DFT results

According to r²SCAN+rVV10, calcium antimonide (Ca3Sb2) (#62) (remark: without LO-TO splitting) has a maximum zone-center phonon frequency (no LO-TO splitting) of 227 cm^-1.